DFT results

HfY2Ge2 [P4/mbm] was studied in DFT-r2SCAN, where its N(EF) equals 0.61 per eV per atom.

Sn4AlPd15 [P4/mmm] was studied in DFT-r2SCAN, where its N(EF) equals 0.49 per eV per atom.

AuCu3-type Pd3Pu was studied in DFT-r2SCAN, where its N(EF) equals 0.79 per eV per atom.

InRhPt2 [P4/mmm] was studied in DFT-r2SCAN, where its N(EF) equals 0.84 per eV per atom.

Within DFT-r2SCAN, NiPt2 [Pnma] is found to have a N(EF) of 0.65 per eV per atom.

WTiP2 [P-3m1] was studied in DFT-r2SCAN, where its N(EF) equals 0.41 per eV per atom.

Hf2RhAu [P4/mmm] was studied in DFT-r2SCAN, where its N(EF) equals 0.77 per eV per atom.

Within DFT-r2SCAN, Al13Mn2 [P-1] is found to have a N(EF) of 0.37 per eV per atom.